{"compound": "CoCu3In2", "space_group": "Cm", "method": "HSEsol", "calculated energy gap [eV]": 0.00}
{"compound": "C4H18B2P2", "space_group": "P21/c", "method": "HSE", "calculated energy gap [eV]": 6.82}
{"compound": "V4O7F5", "space_group": "P1", "method": "HSE", "calculated energy gap [eV]": 2.82}
{"compound": "ordered MgS₀.₁₂₅Se₀.₈₇₅", "space_group": "#156", "method": "HSE", "calculated energy gap [eV]": 3.72}
{"compound": "TbGa3", "space_group": "Pm-3m", "method": "r²SCAN", "remark": "4f levels left out", "calculated energy gap [eV]": 0.00}
{"compound": "Ti5In4Al", "space_group": "P4/mmm", "system": "(101) surface, 8.7 Å film", "method": "HSE", "calculated energy gap [eV]": 0.00}
{"compound": "NbAgNi₄", "space_group": "#216", "method": "HSEsol", "calculated energy gap [eV]": 0.00}
{"compound": "BiVSe₂", "space_group": "#5", "method": "HSE", "calculated energy gap [eV]": 0.00}
{"compound": "KBaScCl₆", "space_group": "#163", "method": "r2SCAN+rVV10", "calculated energy gap [eV]": 4.45}
{"compound": "C₈H₆O₄S₂W", "space_group": "#2", "system": "at 2 GPa", "method": "rev-vdW-DF2", "calculated energy gap [eV]": 1.71}
{"compound": "orthorhombic Gd₂Mo₃O₁₂", "method": "HSE", "calculated energy gap [eV]": 5.10}
{"compound": "Cs2NbF6", "space_group": "C2/m", "method": "HSE", "calculated energy gap [eV]": 2.31}
{"compound": "Ba2SrIn2", "space_group": "P-3m1", "method": "HISS+SOC", "calculated energy gap [eV]": 0.00}
{"compound": "Ni6PdO8", "space_group": "Fm-3m", "method": "HSE", "calculated energy gap [eV]": 3.22}
{"compound": "Li₂C₆N₉H₂Cl", "space_group": "#1", "method": "DD-RSH-CAM", "calculated energy gap [eV]": 5.11}
{"compound": "Ta₅Mo₄Co", "space_group": "#123", "method": "GGA-PBEsol", "calculated energy gap [eV]": 0.00}
{"compound": "LaFeSi2", "space_group": "P-1", "method": "r²SCAN", "calculated energy gap [eV]": 0.00}
{"compound": "WSTe", "space_group": "#6", "method": "DD-RSH-CAM", "calculated energy gap [eV]": 1.42}
{"compound": "PdPbF₆", "space_group": "#148", "system": "-1% biaxial strain in the (0001) plane", "method": "r²SCAN", "calculated energy gap [eV]": 2.00}
{"compound": "CoRhPtAl₄", "space_group": "#12", "method": "optB88-vdW", "calculated energy gap [eV]": 0.00}
{"compound": "SrScAg₂", "space_group": "#123", "method": "HSE", "calculated energy gap [eV]": 0.00}
{"compound": "PtCu₂Al₂", "space_group": "#122", "method": "HSE", "calculated energy gap [eV]": 0.00}
{"compound": "K₃Nb₈O₂₁", "space_group": "#193", "method": "HSE", "calculated energy gap [eV]": 0.00}
{"compound": "SnSe", "space_group": "#63", "measured": "SnSe (Pnma): band gap = 0.9 eV (indirect)", "method": "HSE", "calculated energy gap [eV]": 0.78}
{"compound": "TiV2NiSi2", "space_group": "R-3m", "system": "-4.5% biaxial strain in the (0001) plane", "method": "r²SCAN", "calculated energy gap [eV]": 0.00}
{"compound": "Li6CuO4", "space_group": "P42/nmc", "method": "r²SCAN", "calculated energy gap [eV]": 0.94}
{"compound": "ordered Mg₀.₅Zn₀.₅Se", "space_group": "#156", "system": "+3% uniaxial strain along [0001]", "method": "HSE06@PBE", "calculated energy gap [eV]": 2.51}
{"compound": "RhSnTe(010) surface", "space_group": "#14", "system": "9.9 Å film", "method": "HISS+SOC", "remark": "doubtful: so small a gap may close between the k-points", "calculated energy gap [eV]": 0.09}
{"compound": "AgFe₂Mo₃O₁₂", "space_group": "#2", "method": "r2SCAN+U", "calculated energy gap [eV]": 0.76}
{"compound": "HgWSe₂", "space_group": "#187", "method": "HSE06+D3", "calculated energy gap [eV]": 0.61}
{"compound": "HfMnO₄(010) surface", "space_group": "#13", "system": "5.1 Å film", "method": "HISS", "remark": "not the ground state", "calculated energy gap [eV]": 3.62}
{"compound": "Au4Ag2Cd3", "space_group": "C2/m", "system": "-0.8% biaxial strain in the (010) plane", "method": "HSE", "calculated energy gap [eV]": 0.00}